Simulation summary

- PdGeS3 (C2/m, No. 12), v_Pd: r2SCAN+rVV10 with HSE06 band edges unpaired electrons (charge +2) 0.00, unpaired electrons (charge +1) 1, unpaired electrons (charge 0) 0.00, unpaired electrons (charge -1) 1, unpaired electrons (charge -2) 0.00
- Ba2Sc3Sn4 (P21/c): r2SCAN mean Bader charge (Ba) 1.15 e, mean Bader charge (Sc) 1.44 e, mean Bader charge (Sn) -1.66 e